We ran r²SCAN on hexagonal Sc3IrCu2Al3 intermetallic (P-62m, no. 189) and found that its shear modulus is 41.9 GPa, its Young's modulus is 112 GPa, its Poisson ratio is 0.34, its density is 5.82 g/cm³, its hydrostatic bulk modulus is 113 GPa and its universal anisotropy index is 0.79.
When cubic BaSrHfSnO6 (F-43m, no. 216) is calculated with r²SCAN, the shear modulus is 103 GPa, the Young's modulus is 257 GPa, the Poisson ratio is 0.25, the density is 7.33 g/cm³, the hydrostatic bulk modulus is 169 GPa and the universal anisotropy index is 0.04.
When orthorhombic ZnGaAlO4 (zinc gallium aluminum oxide) (Imma, no. 74) is calculated with r²SCAN, the shear modulus is 98 GPa and the Young's modulus is 253 GPa.
We ran r²SCAN on orthorhombic Sr2AlGe3 (strontium aluminum germanide) (Pnma, no. 62) and found that its shear modulus is 32.0 GPa, its Young's modulus is 78.7 GPa, its Poisson ratio is 0.23, its density is 4.53 g/cm³, its hydrostatic bulk modulus is 48.4 GPa and its universal anisotropy index is 0.26.
We ran r²SCAN on tetragonal ScPt7P2 (scandium platinum phosphide) (I4/mmm, no. 139) and found that its shear modulus is 64.3 GPa, its Young's modulus is 176 GPa, its Poisson ratio is 0.37, its density is 15.7 g/cm³, its hydrostatic bulk modulus is 219 GPa and its universal anisotropy index is 0.58.
When orthorhombic Mg2OS (Pmmn, no. 59) is calculated with r²SCAN, the shear modulus is 64 GPa and the Young's modulus is 158 GPa.
We ran r²SCAN on tetragonal ZrPt12Sn3 intermetallic (P4/mmm, no. 123) and found that its shear modulus is 71.2 GPa, its Young's modulus is 193 GPa, its Poisson ratio is 0.36, its density is 17.7 g/cm³, its hydrostatic bulk modulus is 224 GPa and its universal anisotropy index is 0.28.
When monoclinic TaWTe4 (tantalum tungsten telluride) (Cm, no. 8) is calculated with r2SCAN+rVV10, the shear modulus is 22.5 GPa, the Young's modulus is 58.3 GPa, the Poisson ratio is 0.30, the density is 9.27 g/cm³, the hydrostatic bulk modulus is 39.1 GPa and the universal anisotropy index is 8.1.
We ran r²SCAN on K3Na2LiAsP17 (P1) and found that its shear modulus is 7 GPa and its Young's modulus is 19 GPa.
We ran r²SCAN on Mn4Al11 (P-1) and found that its shear modulus is 78.8 GPa, its Young's modulus is 184 GPa, its Poisson ratio is 0.17, its density is 4.02 g/cm³, its hydrostatic bulk modulus is 92.1 GPa and its universal anisotropy index is 0.19.
When orthorhombic FeCo3Ge (iron cobalt germanide) (Cmcm, no. 63) is calculated with r²SCAN, the shear modulus is 97 GPa.
We ran r²SCAN on tetragonal Ag4SiO4 (P42/n, no. 86) and found that its shear modulus is 12.1 GPa, its Young's modulus is 34.3 GPa, its Poisson ratio is 0.42, its density is 6.65 g/cm³, its hydrostatic bulk modulus is 66.1 GPa and its universal anisotropy index is 1.6.